{"compound": "AlGa4Sb5", "space_group": "R3m, no. 160", "system": "Sb_Ga, 3a site at (0, 0, 0)", "method": "DFT-HSE06", "remark": "further charges may be stable", "charge-state transition level (2+/+) referenced to the VBM [eV]": 0.40, "charge-state transition level (2+/+) under the CBM [eV]": 0.56, "charge-state transition level (+/0) referenced to the VBM [eV]": 0.95, "charge-state transition level (+/0) under the CBM [eV]": 0.02}
{"compound": "La2Ir5P2", "space_group": "P4/mmm", "method": "DFT-r2SCAN", "Drude plasma frequency [eV]": 3.31, "vF,rms [×10⁵ m/s]": 5.26, "ρλ [×10⁻¹⁶ Ω m²]": 25.1, "ħω_p,min [eV]": 1.94, "maximum plasma frequency [eV]": 3.81, "ρλ along the most favorable axis [×10⁻¹⁶ Ω m²]": 19.1}